Simulation summary

* barium strontium silicide BaSr₃Si₂ [Pmc2₁, no. 26], conduction electrons: HSE06 with spin–orbit coupling Seebeck coefficient at 600 K (doping 1e+18 per cm³) -417 μV/K, Seebeck coefficient at 600 K (doping 1e+19 per cm³) -236 μV/K, Seebeck coefficient at 600 K (doping 1e+20 per cm³) -92 μV/K
* intermetallic Ca₂Au₂Cu₃ [C2/m, no. 12], -1.2% axial strain in the [001] direction: SevenNet-0 (machine-learned potential) volume 19 Å³/atom
* barium beryllium oxide BaBeO₂ [P3₁21, no. 152]: r2SCAN meta-GGA distance to the next valence band 0.02 eV
* wolframite-type gallium niobate, neutral oxygen vacancy, 4g (0.27, 0.39, 0.42), oxygen-rich growth: r2SCAN meta-GGA unrelaxed formation energy 5.83 eV, change of net moment 0.0 μB
* NH4Li(NH3)4PNH2S3·NH3 [P-1]: r2SCAN+rVV10 distance to the next valence band 0.00 eV
* Al₄GaB₃P₈ [Cm, no. 8], neutral phosphorus vacancy (site 5 of 6), 32-atom supercell: DFT (PBEsol) (remark: doubtful) net spin moment of the cell 0.157 μB, largest spin moment on one atom 0.033 μB
* intermetallic V₁₂IrSn₃ [Pmmm, no. 47]: r2SCAN meta-GGA mean Bader basin volume (V) 12.3 Å³, mean Bader basin volume (Ir) 23.3 Å³, mean Bader basin volume (Sn) 22.1 Å³
* Li2Hg2IrO6 [C2/m]: HSE06 hybrid DFT theoretical band gap 1.3 eV
* copper zinc oxide CuZnO₂ [P3m1, no. 156]: DFT-LDA density of states within about 0.2 eV of the Fermi level 0.635 states/eV per atom, mean Fermi velocity 2.292 10⁵ m/s
* intermetallic Nb₂VMn [Fm3̄m, no. 225]: DFT-LDA density of states within about 0.2 eV of the Fermi level 1.011 states/eV per atom, mean Fermi velocity 4.466 10⁵ m/s
* C16H8Br2N2 [Cc]: r2SCAN+rVV10 energy of formation 0.1 eV/atom
* TiVAg [I4/mmm]: r2SCAN meta-GGA states at the Fermi level 0.83 per eV per atom
* Hf2Co2Cu [P4/mbm]: PET-OMat-S (machine-learned potential) elastic constant C44 63.95 GPa, Poisson's ratio (Hill average) 0.366, longitudinal speed of sound in a polycrystal 4.190 km/s, transverse speed of sound in a polycrystal 1.927 km/s, elastic Debye temperature 260.9 K
* Rb3Pa3HfSe8 [R-3m]: r2SCAN+rVV10 mean Bader charge (Rb) 0.79 e, mean Bader charge (Pa) 1.88 e, mean Bader charge (Hf) 2.00 e, mean Bader charge (Se) -1.25 e
* tantalum ruthenium boride TaRu₃B [Pm3̄m, no. 221]: HSE12s density of states within about 0.4 eV of the Fermi level 0.201 states/eV per atom
* WS2, sheet, +1% biaxial strain in its plane: DFT-LDA (remark: without LO-TO splitting) top optical phonon 438 cm-1
* intermetallic Ca₃Pd₃Ag [Cmcm, no. 63]: r2SCAN meta-GGA electrons per atom (filled shells, Pd 4d) 9.7, band centre from the Fermi level (filled shells, Pd 4d) -2.75 eV, electrons per atom (filled shells, Ag 4d) 9.9, band centre from the Fermi level (filled shells, Ag 4d) -4.83 eV
* intermetallic Sr₈PdZn₂ [C2/m, no. 12]: r2SCAN+rVV10 nearest neighbours (Zn–Zn) 2.69 Å, nearest neighbours (Sr–Pd) 2.95 Å, nearest neighbours (Sr–Zn) 3.23 Å
* 4H-silicon carbide [P6₃mc, no. 186], gallium substitutional on silicon: HSE06 hybrid DFT transition level above valence band (0/-1) 0.23 eV, transition level below conduction band (0/-1) 2.91 eV; vs expt.: SiC (4H, P63mc): defect level above the valence band = 290 meV, or 0.29 eV (for Ga, shallow acceptor), defect level above the valence band = 0.3 eV (for Ga, acceptor)
* iron rhodium germanide FeRh₂Ge [Fm3̄m, no. 225]: DFT-LDA density of states within about 0.2 eV of the Fermi level 1.382 states/eV per atom, mean Fermi velocity 1.750 10⁵ m/s, spin polarisation near the Fermi level -79.54 %, largest spin moment on one atom 2.766 μB
* intermetallic Ca₃PtGa₃ [C2/m, no. 12]: r2SCAN meta-GGA plasma frequency 3.28 eV, rms Fermi velocity 3.94 ×10⁵ m/s, resistivity times mean free path 19.7 ×10⁻¹⁶ Ω m², lowest plasma frequency 2.00 eV, highest plasma frequency 4.60 eV, resistivity times mean free path along best axis 10.8 ×10⁻¹⁶ Ω m²
* thallium zirconium fluoride Tl₂ZrF₆ [P3̄m1, no. 164], (101̄0)-oriented surface, film 15.8 angstroms in thickness: HSE06 hybrid DFT mean distance to the nearest neighbour 2.186 Å, distance between the film's outermost nuclei 14.26 Å, shortest distance between two atoms 1.976 Å
* Al₃Rh₂NiZr₂Hf [Amm2, no. 38]: r2SCAN meta-GGA mean interband ε2 from 800 to 2500 nm 30
* ZrSeHI, sheet: r2SCAN+D3(BJ) (remark: doubtful) electron affinity 2.6 eV